tetragonal GaFe₆Ge in P4/mmm, no. 123 was studied in DFT-r2SCAN, where its elastic shear modulus equals 68.3 GPa, its Young's modulus (Y) equals 179 GPa, its Poisson's coefficient ν equals 0.31, its theoretical density equals 8.18 g/cm3, its inverse volume compressibility equals 160 GPa and its universal anisotropy index A^U equals 2.3.
Within r²SCAN+rVV10, orthorhombic Ga₄Ba₅Te₄S₇ in Imm2, no. 44 is found to have an elastic shear modulus of 18.5 GPa, a Young's modulus (Y) of 48.0 GPa, a Poisson's coefficient ν of 0.30, a theoretical density of 4.79 g/cm3, an inverse volume compressibility of 38.7 GPa and a universal anisotropy index A^U of 1.0.
tetragonal Ru₂SrGe₂B in P4/mmm, no. 123 was studied in DFT-r2SCAN, where its elastic shear modulus equals 89.9 GPa, its Young's modulus (Y) equals 219 GPa, its Poisson's coefficient ν equals 0.22, its theoretical density equals 7.46 g/cm3, its inverse volume compressibility equals 122 GPa and its universal anisotropy index A^U equals 0.52.
Mg3MnNi2 in Fd-3m was studied in DFT-r2SCAN, where its elastic shear modulus equals 49.9 GPa, its Young's modulus (Y) equals 123 GPa, its Poisson's coefficient ν equals 0.23, its theoretical density equals 4.33 g/cm3, its inverse volume compressibility equals 76.1 GPa and its universal anisotropy index A^U equals 0.02.
rock salt lanthanum arsenide in Fm3̄m, no. 225 was studied in r²SCAN+rVV10, where its elastic shear modulus equals 45 GPa and its Young's modulus (Y) equals 112 GPa.
Within DFT-r2SCAN, 3C-IrSrO₃ is found to have an elastic shear modulus of 65 GPa.
SrSiF6 in R-3 was studied in DFT-r2SCAN, where its elastic shear modulus equals 12.0 GPa, its Young's modulus (Y) equals 28.2 GPa, its Poisson's coefficient ν equals 0.18, its theoretical density equals 3.48 g/cm3, its inverse volume compressibility equals 13.6 GPa and its universal anisotropy index A^U equals 32.
Within DFT-r2SCAN, monoclinic CaLi₄TeI₄ in C2/m, no. 12 is found to have an elastic shear modulus of 8 GPa and a Young's modulus (Y) of 20 GPa.
Within DFT-r2SCAN, Sc3RhIr2Sn3 in P-62m is found to have an elastic shear modulus of 57.4 GPa, a Young's modulus (Y) of 151 GPa, a Poisson's coefficient ν of 0.32, a theoretical density of 9.68 g/cm3, an inverse volume compressibility of 129 GPa and a universal anisotropy index A^U of 1.1.
Within r²SCAN+U, monoclinic Mn₃AgO₈ in C2/m, no. 12 is found to have an elastic shear modulus of 31.2 GPa, a Young's modulus (Y) of 80.9 GPa, a Poisson's coefficient ν of 0.30, a theoretical density of 4.44 g/cm3, an inverse volume compressibility of 56.1 GPa and a universal anisotropy index A^U of 2.3.
ScTe5 in Cm was studied in r²SCAN+rVV10, where its elastic shear modulus equals 17.9 GPa, its Young's modulus (Y) equals 44.9 GPa, its Poisson's coefficient ν equals 0.26, its theoretical density equals 6.24 g/cm3, its inverse volume compressibility equals 29.6 GPa and its universal anisotropy index A^U equals 1.1.
Within r²SCAN+rVV10, tetragonal PdRb₂Se₁₆ in P4̄b2, no. 117 is found to have an elastic shear modulus of 8.1 GPa, a Young's modulus (Y) of 21.4 GPa, a Poisson's coefficient ν of 0.33, a theoretical density of 4.63 g/cm3, an inverse volume compressibility of 20.4 GPa and a universal anisotropy index A^U of 0.39.
Within DFT-r2SCAN, cubic RuFeZr₂ in Fm3̄m, no. 225 is found to have an elastic shear modulus of 65.9 GPa, a Young's modulus (Y) of 174 GPa, a Poisson's coefficient ν of 0.32, a theoretical density of 8.37 g/cm3, an inverse volume compressibility of 161 GPa and a universal anisotropy index A^U of 0.33.
Within DFT-r2SCAN, IrO2 in P42/mnm is found to have an elastic shear modulus of 109 GPa and a Young's modulus (Y) of 291 GPa.
Within DFT-r2SCAN, orthorhombic Mo₅Nb₇ in Cmmm, no. 65 is found to have an elastic shear modulus of 66.2 GPa, a Young's modulus (Y) of 180 GPa, a Poisson's coefficient ν of 0.36, a theoretical density of 9.26 g/cm3, an inverse volume compressibility of 212 GPa and a universal anisotropy index A^U of 0.82.
Hf3TaGa2 in Fmm2 was studied in DFT-r2SCAN, where its elastic shear modulus equals 89.0 GPa, its Young's modulus (Y) equals 221 GPa, its Poisson's coefficient ν equals 0.24, its theoretical density equals 12.6 g/cm3, its inverse volume compressibility equals 143 GPa and its universal anisotropy index A^U equals 0.13.